r2SCAN+rVV10 gives a random alloy of Hg0.733Ti0.267Se (space group F-43m) (remark: The cell didn't keep the structure that is given, since its atoms moved up to 1.5 Å from their sites, so its values are those of a distorted form) an average sphere-integrated spin moment magnitude per Ti atom of 1.01 μ_B.

r2SCAN+U predicts that a random solid solution of (Mn0.75Ca0.25)2SiO4 (space group Pnma, orthorhombic) has an average sphere-integrated spin moment magnitude per Mn atom of 4.25 μ_B.

r²SCAN predicts that a random alloy of Zn0.5Mn0.5S (space group F-43m) has an average sphere-integrated spin moment magnitude per Mn atom of 4.13 μ_B.

r²SCAN predicts that a random alloy of Fe0.5Mn0.5Si (space group P213) has an average sphere-integrated spin moment magnitude per Fe atom of 1.22 μ_B, an average sphere-integrated spin moment magnitude per Mn atom of 2.18 μ_B and an average sphere-integrated spin moment magnitude per Si atom of 0.10 μ_B.

r²SCAN gives a random alloy of Cr3.75V1.25Si3 (space group I4/mcm) an average sphere-integrated spin moment magnitude per Cr atom of 1.67 μ_B and an average sphere-integrated spin moment magnitude per V atom of 0.56 μ_B.

r2SCAN+U gives a random alloy of LaNi0.75Fe0.25O3 (space group R-3c) (remark: One of its two starts of the spins gave no result, and may have been far lower, so its energies are only upper limits) an average sphere-integrated spin moment magnitude per Ni atom of 1.30 μ_B, an average sphere-integrated spin moment magnitude per Fe atom of 3.68 μ_B and an average sphere-integrated spin moment magnitude per O atom of 0.05 μ_B.